Computed values

Compound, Space group, Functional, Result
InScRb2IBr5, P1, r2SCAN+D3(BJ)-ATM+SOC, unit-cell volume (Z = 1) 371.0 Å³; volume per atom 37.10 Å³
Zn2MgTe3, Cc, DFT (PBEsol), cell volume V (24 atoms) 712.7 Å³; volume per atom 29.70 Å³